Simulation summary

formula, symmetry, theory, result
CsRbO2, C2/c, HSE06 hybrid DFT, unit-cell volume (16 atoms) 393.3 Å³; volume per atom 24.58 Å³
Zn₃FeTe₄, "P4̄2m, tetragonal", DFT (PBEsol), unit-cell volume (8 atoms) 219.7 Å³
RuFeSc₁₀, "P1̄, triclinic", PET-OMat-S (machine-learned potential), conventional cell volume 262.7 Å³; number of atoms in the cell 12
Zn₅Rh₆Ta, "Cmmm, orthorhombic", r2SCAN meta-GGA, unit cell volume (24 atoms) 328.6 Å³